Simulation summary

Within r2SCAN with HSE06 band edges, the Tl vacancy (V<sub>Tl</sub>) in KTlO<sub>2</sub> in R-3m is found to have a zero-phonon transition energy for electron capture by the q = +2 defect of 1.20 eV, a relaxation energy for electron capture in charge state +2 of 0.91 eV, a mean phonon energy of the q → q − 1 electron-capture transition with q = +2 of 62 meV, a Huang–Rhys factor (lower bound) for electron capture in the +2 charge state of 14.6 and a classical barrier for electron capture by multiphonon emission at a center of charge +2 of 0.02 eV.

A Zr dopant on a Nd site (Zr<sub>Nd</sub>) in KNdS<sub>2</sub> in R-3m was studied in r2SCAN+rVV10 with HSE06 band edges (remark: further charges may be stable), where its no-phonon line energy for hole trapping by the defect in charge state 0 equals 2.53 eV, its reorganization energy for hole capture by the q = 0 defect equals 0.39 eV, its average phonon energy ⟨ħω⟩ for hole trapping at a defect of charge 0 equals 31 meV, its lower-bound Huang-Rhys factor for capture of a hole by the defect with charge 0 equals 12.4, its classical activation energy for non-radiative capture of a hole by the defect with charge 0 equals 2.97 eV and its luminescence band maximum for radiative capture of a hole by the defect with charge 0 equals 2.14 eV.

A K dopant on a Ba site (K<sub>Ba</sub>) in BaMg<sub>3</sub>TiN<sub>4</sub> in Cm was studied in r2SCAN with HSE06 band edges (remark: further charges may be stable), where its zero-phonon transition energy for electron capture by the q = 0 defect equals 2.75 eV, its relaxation energy for electron capture in charge state 0 equals 0.49 eV, its mean phonon energy of the q → q − 1 electron-capture transition with q = 0 equals 57 meV, its Huang–Rhys factor (lower bound) for electron capture in the 0 charge state equals 8.6, its classical barrier for electron capture by multiphonon emission at a center of charge 0 equals 2.61 eV and its peak photon energy emitted if electron capture by the 0 charge state is radiative equals 2.26 eV.

Within r2SCAN with HSE06 band edges, a N dopant on an O site (N<sub>O</sub>) in TiSn<sub>9</sub>O<sub>20</sub> in C2/m (site 4i at 0.06 0 0.25) (remark: further charges may be stable) is found to have a no-phonon line energy for hole trapping by the defect in charge state -1 of 2.16 eV, a reorganization energy for hole capture by the q = -1 defect of 1.08 eV, an average phonon energy ⟨ħω⟩ for hole trapping at a defect of charge -1 of 59 meV, a lower-bound Huang-Rhys factor for capture of a hole by the defect with charge -1 of 18.4, a classical activation energy for non-radiative capture of a hole by the defect with charge -1 of 0.27 eV and a luminescence band maximum for radiative capture of a hole by the defect with charge -1 of 1.08 eV.

A Zr dopant on an Er site (Zr<sub>Er</sub>) in CsErZnSe<sub>3</sub> in Cmcm was studied in r2SCAN+rVV10 with HSE06 band edges, where its no-phonon line energy for hole trapping by the defect in charge state 0 equals 1.99 eV, its reorganization energy for hole capture by the q = 0 defect equals 0.33 eV, its average phonon energy ⟨ħω⟩ for hole trapping at a defect of charge 0 equals 22 meV, its lower-bound Huang-Rhys factor for capture of a hole by the defect with charge 0 equals 14.8, its classical activation energy for non-radiative capture of a hole by the defect with charge 0 equals 2.07 eV and its luminescence band maximum for radiative capture of a hole by the defect with charge 0 equals 1.65 eV.

The As vacancy (V<sub>As</sub>) in ZnSnAsP in I2<sub>1</sub>2<sub>1</sub>2<sub>1</sub> was studied in r2SCAN with HSE06 band edges (remark: further charges may be stable), where its no-phonon line energy for hole trapping by the defect in charge state -1 equals 0.69 eV, its reorganization energy for hole capture by the q = -1 defect equals 0.16 eV, its average phonon energy ⟨ħω⟩ for hole trapping at a defect of charge -1 equals 18 meV, its lower-bound Huang-Rhys factor for capture of a hole by the defect with charge -1 equals 9.1, its classical activation energy for non-radiative capture of a hole by the defect with charge -1 equals 0.42 eV and its luminescence band maximum for radiative capture of a hole by the defect with charge -1 equals 0.52 eV.

A F dopant on an I site (F<sub>I</sub>) in Re<sub>6</sub>Se<sub>7</sub>I<sub>4</sub> in R3c (site 18b at 0.07 0.4 0.95) was studied in r2SCAN+rVV10 with HSE06 band edges, where its no-phonon line energy for hole trapping by the defect in charge state -1 equals 2.17 eV, its reorganization energy for hole capture by the q = -1 defect equals 0.42 eV, its average phonon energy ⟨ħω⟩ for hole trapping at a defect of charge -1 equals 8 meV, its lower-bound Huang-Rhys factor for capture of a hole by the defect with charge -1 equals 49.8, its classical activation energy for non-radiative capture of a hole by the defect with charge -1 equals 1.80 eV and its luminescence band maximum for radiative capture of a hole by the defect with charge -1 equals 1.74 eV.

Within r2SCAN with HSE06 band edges, a N self-interstitial (N<sub>i</sub>) in Sr<sub>2</sub>ZnN<sub>2</sub> in I4/mmm is found to have a zero-phonon transition energy for electron capture by the q = +1 defect of 1.06 eV, a relaxation energy for electron capture in charge state +1 of 0.48 eV, a mean phonon energy of the q → q − 1 electron-capture transition with q = +1 of 57 meV, a Huang–Rhys factor (lower bound) for electron capture in the +1 charge state of 8.4, a classical barrier for electron capture by multiphonon emission at a center of charge +1 of 0.17 eV and a peak photon energy emitted if electron capture by the +1 charge state is radiative of 0.58 eV.

Within r2SCAN with HSE06 band edges, a Cl dopant on a S site (Cl<sub>S</sub>) in SrS<sub>2</sub> (strontium disulfide) in I4/mcm (remark: further charges may be stable) is found to have a zero-phonon transition energy for electron capture by the q = 0 defect of 1.41 eV, a relaxation energy for electron capture in charge state 0 of 0.59 eV, a mean phonon energy of the q → q − 1 electron-capture transition with q = 0 of 28 meV, a Huang–Rhys factor (lower bound) for electron capture in the 0 charge state of 21.0, a classical barrier for electron capture by multiphonon emission at a center of charge 0 of 0.28 eV and a peak photon energy emitted if electron capture by the 0 charge state is radiative of 0.81 eV.

A Ti dopant on a Ta site (Ti<sub>Ta</sub>) in MgTa<sub>2</sub>O<sub>6</sub> (magnesium tantalate) in P4<sub>2</sub>/mnm was studied in r2SCAN with HSE06 band edges (remark: further charges may be stable), where its zero-phonon transition energy for electron capture by the q = 0 defect equals 3.79 eV, its relaxation energy for electron capture in charge state 0 equals 1.35 eV, its mean phonon energy of the q → q − 1 electron-capture transition with q = 0 equals 54 meV, its Huang–Rhys factor (lower bound) for electron capture in the 0 charge state equals 25.1, its classical barrier for electron capture by multiphonon emission at a center of charge 0 equals 1.10 eV and its peak photon energy emitted if electron capture by the 0 charge state is radiative equals 2.44 eV.

Within r2SCAN with HSE06 band edges, a Mg dopant on an In site (Mg<sub>In</sub>) in YInF<sub>6</sub> in Fm-3m (remark: further charges may be stable) is found to have a zero-phonon transition energy for electron capture by the q = 0 defect of 5.13 eV, a relaxation energy for electron capture in charge state 0 of 2.23 eV, a mean phonon energy of the q → q − 1 electron-capture transition with q = 0 of 40 meV, a Huang–Rhys factor (lower bound) for electron capture in the 0 charge state of 55.0, a classical barrier for electron capture by multiphonon emission at a center of charge 0 of 0.94 eV and a peak photon energy emitted if electron capture by the 0 charge state is radiative of 2.90 eV.

Within r2SCAN+rVV10 with HSE06 band edges, a B dopant on a Si site (B<sub>Si</sub>) in SiSe<sub>2</sub> (silicon diselenide) in P2<sub>1</sub>/c (site 4e at 0.16 0.15 0.28) (remark: further charges may be stable) is found to have a zero-phonon transition energy for electron capture by the q = 0 defect of 2.02 eV, a relaxation energy for electron capture in charge state 0 of 0.55 eV, a mean phonon energy of the q → q − 1 electron-capture transition with q = 0 of 35 meV, a Huang–Rhys factor (lower bound) for electron capture in the 0 charge state of 15.7, a classical barrier for electron capture by multiphonon emission at a center of charge 0 of 0.97 eV and a peak photon energy emitted if electron capture by the 0 charge state is radiative of 1.46 eV.